DFT results

SbGa2PAs2 [Imm2]; PET-OMat-S (machine-learned potential); unit cell volume (12 atoms): 315.7 Å³
Ag2 In1 Sn4 [C2/m]; r2SCAN; unit cell volume: 352.8 Å³; number of formula units Z: 2; volume per atom: 25.20 Å³
Ba1 Te3 Zr1 [P63/mmc]; PBE; unit cell volume (Z = 2): 348.9 Å³
Cr8HfMo7F48 [R-3]; r2SCAN+U; unit cell volume (hexagonal axes, 192 atoms): 2511 Å³
cerium disilicide [I41/amd]; PBEsol; unit cell volume (Z = 4): 230.3 Å³
Bi1 O6 V3 [P63/mcm]; r2SCAN+U+rVV10; unit cell volume: 232.8 Å³; number of formula units Z: 2; volume per atom: 11.64 Å³
Nb3Mo3AlSn [R3]; r2SCAN; unit cell volume (hexagonal axes, Z = 3): 405.4 Å³
Bi1 In1 O8 Ta2 [P-1]; PBEsol; unit cell volume: 304.0 Å³; number of formula units Z: 2
Ag2FBr [R-3m]; PBE; unit cell volume (hexagonal axes, 12 atoms): 233.8 Å³; volume per atom: 19.49 Å³
Cs3Rb4Ba2Ni [C2/m]; r2SCAN; unit cell volume: 3410 Å³; number of atoms in the cell: 40
rock-salt CrN [Fm-3m]; r2SCAN; unit cell volume (Z = 4): 71.04 Å³
Sr4Ru3O10 [Cmce]; r2SCAN; unit cell volume (68 atoms): 871.1 Å³
Ca1 S4 Sr1 [P4/nbm]; PBEsol; unit cell volume (12 atoms): 259.3 Å³
MnCo2Zn [R-3m]; PBEsol (remark: not the ground state; doubtful); unit cell volume (hexagonal axes): 133.1 Å³; number of atoms in the cell: 12
B1 F6 K2 Li1 [Fm-3m]; r2SCAN; unit cell volume: 434.8 Å³; number of atoms in the cell: 40; volume per atom: 10.87 Å³
SnO2 [P63mc]; LDA; unit cell volume (6 atoms): 74.58 Å³